Calculated properties

| crystal | space group | method | result |
|---|---|---|---|
| Ir2GaAl | P4/mmm | MACE-MPA-0 (machine-learned potential) | frequency of the lowest Γ-point optical mode (negative values denote imaginary frequencies) 88.40 cm^-1 |
| In2PbBr2I2 | C2/m | r2SCAN meta-GGA | frequency of the lowest Γ-point optical mode (negative values denote imaginary frequencies) 24.09 cm^-1; mean electronic dielectric constant ε_∞ 5.859; long-wavelength index of refraction (isotropic average) 2.421 |